formula	space group	case	functional	remark	result
Ba2RuH6	Fm-3m	-	r²SCAN	-	calculated band gap 2.15 eV
Li6CuO4	P42/nmc	-	r²SCAN	-	average volume per atom 8.8 A^3/atom
Tl2BaI4	Cmmm	-	r2SCAN + spin-orbit coupling	-	energy separation of the spin-split valence bands 0.00 meV; linear spin-splitting coefficient for holes 0.00 eV Å; conduction-band spin splitting Δc 0.00 meV; spin-splitting parameter α of the conduction band 0.00 eV Å
Mg2AgInSe4	I-42m	-	GGA-PBEsol	-	calculated smallest direct gap 1.088 eV
FeHfF6	P-1	-	r2SCAN+U	-	magnitude of ms(Fe) with SOC 3.49 μB
TbSBr	Pmmn	-	HISS	not the ground state	total magnetic moment per atom 2.00 μ_B/atom
PtSiS	Pca21	-	GLLB-SC	-	calculated band gap 1.69 eV
Ca6Ni2Ag	Immm	-	r²SCAN	-	maximum ρλ over the transport axes 28.0 ×10⁻¹⁶ Ω m²
CSe2	Pbcn	-	rVV10	doubtful	hole effective mass mh* harmonically averaged over directions 0.661 m_0
Tl3Ba2NpS6	C2/m	-	r2SCAN+rVV10	-	magnitude of ms(Np) with SOC 2.18 μB
Sr2Ti3O8	C2/m	aluminum atom occupying a titanium lattice site, site 2a at 0 0 0, in the growth that favours it most	r2SCAN with HSE06 band edges	-	charge-state 0 formation energy (EF at the VB maximum) 1.81 eV; charge-state -1 formation energy (EF at the VB maximum) 2.92 eV
Ni4Cu5	I4/mmm	-	r²SCAN	-	maximum integrated spin magnetization within an atomic sphere 0.50 μB
LuFePoO6	P-31c	-	HSE	-	maximum absolute local magnetic moment on Fe (atomic-sphere integration) 4.06 μB
UAmS3	Pnma	-	r²SCAN	-	dNN(U–S) 2.77 Å; dNN(Am–S) 2.82 Å
NaLaMgWO6	C2/m	holes	r2SCAN + spin-orbit coupling	-	Seebeck coefficient at 600 K and a carrier concentration of 1e+18 cm⁻³ 805 uV/K; Seebeck coefficient at 600 K and a carrier concentration of 1e+19 cm⁻³ 607 uV/K; Seebeck coefficient at 600 K and a carrier concentration of 1e+20 cm⁻³ 409 uV/K; Seebeck coefficient at 600 K and a carrier concentration of 1e+21 cm⁻³ 213 uV/K
MnIr3	Pm-3m	-	r²SCAN	-	mean phonon frequency ⟨ω⟩ for Mn atoms 218 cm^-1; mean phonon frequency ⟨ω⟩ for Ir atoms 129 cm^-1
TbCoSi	P4/nmm	-	r²SCAN	-	CIELAB lightness L* 74; CIELAB a* -4; b* (CIELAB color) 8; colour coordinate C* (CIELAB) 9
TiAlN2(001) [rock salt (100)]/silver gallium sulfide (101) interface	-	-	r2SCAN+rVV10	this method failed a lab check: work of separation	W_sep 1.54 J/m²
SrMgAu4Al2	R-3m	-	r²SCAN	-	average volume per atom 20.1 A^3/atom
Tb4Pb2C	I4/mmm	-	r²SCAN	-	formation energy per atom -0.75 eV per atom
Ba3CeMn2O9	P-3m1	-	r2SCAN+U	-	in-plane (ab) electron effective mass 6.3 m_0; electron effective mass along [001] 11 m_0
CuNbO3	P21/c	neutral oxygen vacancy, site 4e at 0.05 0.06 0.81, O-rich	r²SCAN	-	change in total magnetic moment 0.0 μB
Hf2Fe3Al	P63/mmc	-	r²SCAN	-	formation energy per atom -0.34 eV per atom
ScCu2Ge2	I4/mmm	-	r²SCAN	-	mean Bader charge on scandium atoms 1.59 e; mean Bader charge on copper atoms -0.11 e; mean Bader charge on germanium atoms -0.69 e
LaNi2Zn	Pmmn	-	r²SCAN	-	absolute value of the nuclear quadrupole coupling constant of nickel 21.4 MHz; highest nuclear quadrupole resonance frequency of nickel 10.8 MHz; electric field gradient Vzz at Zn 7.33 ×10²¹ V/m²; η of the EFG at Zn 0.34; absolute value of the nuclear quadrupole coupling constant of zinc 21.6 MHz; highest nuclear quadrupole resonance frequency of zinc 6.35 MHz
LiSn3I8	R-3m	-	r2SCAN+rVV10	-	plasma frequency 1.23 eV; Fermi-surface rms average of vF 1.60 ×10⁵ m/s; ρ·λ 58.4 ×10⁻¹⁶ Ω m²; smallest intraband plasma frequency 1.17 eV; largest intraband plasma frequency 1.33 eV; best-axis ρλ 57.5 ×10⁻¹⁶ Ω m²
Ti6BiN	R-3m	-	r²SCAN	-	single-crystal elastic constant C11 243 GPa; single-crystal elastic constant C12 89.9 GPa; single-crystal elastic constant C13 88.3 GPa; single-crystal elastic constant C33 202 GPa; single-crystal elastic constant C44 71.7 GPa; single-crystal elastic constant C14 1.0 GPa
CdZnSeTe	P3m1	-	revM06	-	calculated band gap 2.53 eV
Mg2HfZn6	Immm	-	r²SCAN	-	bare conduction-electron plasma energy Ep 5.70 eV; minimum Drude plasma frequency over polarization directions 4.92 eV; lowest plasmon energy ħω_pl 13.55 eV; plasmonic quality factor −ε1/ε2 at 633 nm 0.59; solar-weighted absorptance of an optically thick sample 29 %; daylight transmittance of a 10 nm film 19 %
aluminium thiophosphate	P-42c	chlorine atom occupying a sulfur lattice site, in the growth that favours it most	r2SCAN+rVV10 with HSE06 band edges	-	midgap formation energy 1.35 eV
Ca3Al2N4	C2/c	(100) surface, ending in half a plane of Ca over CaN	r²SCAN	-	out-of-plane displacement of outer calcium atoms (positive away from the slab centre) -0.16 Å
La5YSc4Al5SiO23N	C2	site: La1	PBEsol, at the ground state's structure	-	estimated depth of the Ce³⁺ 5d level below the conduction band edge 0.38 eV